First-principles data

Formula & Space group & Case & Functional & Remark & Result \\
\hline
Ge$_{4}$Si$_{3}$C & Pm, No. 6 & - & MS-B86bl & doubtful: it includes the strain energy of another functional's geometry & formation energy 0.30 eV/atom \\
Ba4Rh6O19 & I23 & - & r²SCAN & - & volume 14.1 Å³/atom \\
Cs$_{2}$RuBr$_{6}$ & Fm-3m, No. 225 & - & HSE & - & calculated band gap 1.59 eV \\
BeCN$_{2}$ & I-4m2, No. 119 & scandium substitutional on beryllium (Sc$_\text{Be}$) & r2SCAN with HSE06 band edges & - & unpaired electrons (charge +1) 0.00; unpaired electrons (charge 0) 1; unpaired electrons (charge -1) 0.00; unpaired electrons (charge -3) 0.00 \\